DFT results

orthorhombic Ba2HgF8 (Immm); DFT (r2SCAN); unit-cell volume: 335.1 Å³; number of formula units Z: 2; volume per atom: 15.23 Å³